First-principles data

According to rev-vdW-DF2, rhombohedral Bi2Te3 (space group R-3m) has a total magnetic moment of 0.00 μB/formula unit. According to r²SCAN, orthorhombic V<sub>2</sub>LaB<sub>6</sub> (space group Immm) has a magnetic moment per formula unit of 0.00 μB. At the r²SCAN level, rhombohedral Pa<sub>3</sub>CeCa<sub>4</sub>N<sub>8</sub> (space group R-3m) shows a total magnetic moment of 0.00 μB/formula unit. According to r2SCAN+U, Fe11Cr(CO3)12 (space group P-1) has a net moment of 0.00 μB per formula unit.